Calculated properties

Calculations on Zr3Mn2Ni4 [P-1] with r2SCAN yield an electrons per atom (filled shells, Zr 4d) of 3.2, a band centre from the Fermi level (filled shells, Zr 4d) of -2.33 eV, an electrons per atom (filled shells, Mn 3d) of 5.7, a band centre from the Fermi level (filled shells, Mn 3d) of -2.73 eV, an electrons per atom (filled shells, Ni 3d) of 8.8 and a band centre from the Fermi level (filled shells, Ni 3d) of -2.36 eV.